Computed values

trigonal Ta2Mg4O9 (space group P321) / LDA (remark: doubtful: it includes the strain energy of another functional's geometry) / energy measured from that of the P-3c1 ordering with an unlike-pair fraction of 50% 143.5 meV atom⁻¹